Calculated properties

rVV10 predicts that SiGeTe2I2 (No. 2) (remark: doubtful: it relaxed to a cell whose proportions differ from the given one's by over 8%) has a unit cell volume (12 atoms) of 436.5 Å³.
DFT-r2SCAN gives NaSbF6 (No. 206) a volume of the unit cell of 869.8 Å³ and a number of formula units Z of 8.
r²SCAN+rVV10 predicts that Y2SnTe (P4/mmm) has a conventional cell volume (Z = 1) of 117.8 Å³ and a volume per atom of 29.46 Å³.
WC predicts that zinc-blende SrO (No. 216) has a unit-cell volume (Z = 4) of 169.8 Å³.